DFT results

We ran r2SCAN on interstitial He in Sc2Hf7N10 [C2/m] and found that its change in total cell magnetisation on addition of one helium atom is 0.00 μ_B.